Calculated properties

Calculations on Sc5AsO4 [Immm] with MACE-MPA-0 (machine-learned potential) yield a cell volume V of 261.5 Å³ and a number of formula units Z of 2. Calculations on Mg7GeN6 [#72] with GGA-PBE yield a conventional cell volume (Z = 4) of 675.2 Å³. Calculations on HfFeIrAl [#216] with revTPSS yield a volume of the conventional unit cell of 228.8 Å³, a number of formula units Z of 4 and a volume per atom of 14.30 Å³. Calculations on Ga2TiS5 [P21/c] with r2SCAN+rVV10 yield a unit cell volume (32 atoms) of 691.5 Å³. Calculations on C15 NbCo2 with PET-OMATPES (a learned potential that was trained on r2SCAN), at its own relaxed structure and not DFT's yield a volume of the unit cell (Z = 8) of 314.2 Å³. With r²SCAN, we obtain for Sc2Co3Pt [#166] a unit cell volume (hexagonal axes) of 265.0 Å³, a number of atoms in the cell of 18 and a volume per atom of 14.72 Å³. Calculations on Sr2MnSnO6 [#87] with GGA-PBEsol yield a unit-cell volume (Z = 2) of 240.6 Å³. Calculations on tantalum mononitride [#186] with GGA-PBEsol yield a cell volume V of 51.21 Å³, a number of formula units Z of 2 and a volume per atom of 12.80 Å³. With PET-MAD-S 1.6 (machine-learned potential), we obtain for LaPt2Si2 [#129] a unit cell volume (Z = 2) of 182.8 Å³ and a volume per atom of 18.29 Å³. Calculations on RbFeO6Cl [#149] with PBE0 yield a unit cell volume of 120.6 Å³ and a number of atoms in the cell of 9. With GGA-PBEsol, we obtain for cubic Laves phase CaPt2 a volume of the unit cell (24 atoms) of 439.6 Å³ and a volume per atom of 18.32 Å³. With GGA-PBEsol, we obtain for gallium(III) phosphide [#12] a cell volume V (8 atoms) of 161.5 Å³. With GFN1-xTB (tight binding), we obtain for titanium(II) sulfide [#187] a unit-cell volume (Z = 1) of 31.44 Å³. Calculations on Mg2YNbO6 [#9] with GGA-PBE yield a volume of the conventional unit cell of 533.6 Å³, a number of formula units Z of 4 and a volume per atom of 13.34 Å³. Calculations on CdBi4Sb4Se [#160] with GGA-PBEsol (remark: doubtful: it relaxed to a cell whose proportions differ from the given one's by over 8%) yield a unit cell volume (hexagonal axes) of 1136 Å³, a number of atoms in the cell of 30 and a volume per atom of 37.87 Å³. Calculations on TcGaGe [#139] with r²SCAN yield a unit cell volume of 191.5 Å³, a number of atoms in the cell of 12 and a volume per atom of 15.96 Å³. With PET-MAD-S 1.6 (machine-learned potential), we obtain for Mo3WO12 [#1] a unit cell volume (16 atoms) of 212.1 Å³. With GGA-PBEsol, we obtain for B2 TiCo a unit-cell volume (Z = 1) of 25.46 Å³ and a volume per atom of 12.73 Å³. With r2SCAN+rVV10, we obtain for calcium chloride [#166] a unit cell volume (hexagonal axes) of 245.3 Å³ and a number of atoms in the cell of 9. Calculations on Mn3(AsO4)(OH)4 [Pnma] with r2SCAN+U yield a cell volume V (64 atoms) of 669.4 Å³. Calculations on RbLaTiS4 [#11] with r2SCAN+rVV10 yield a cell volume (14 atoms) of 390.0 Å³ and a volume per atom of 27.86 Å³. With r²SCAN, we obtain for Hf2MoGa5 [#139] a conventional cell volume (16 atoms) of 265.1 Å³ and a volume per atom of 16.57 Å³. With r2SCAN+rVV10, we obtain for TlAcSe2 [#166] a unit cell volume (hexagonal axes, 12 atoms) of 405.7 Å³ and a volume per atom of 33.81 Å³. With GGA-PBE, we obtain for cadmium orthosilicate [#122] a cell volume V of 399.3 Å³ and a number of atoms in the cell of 28.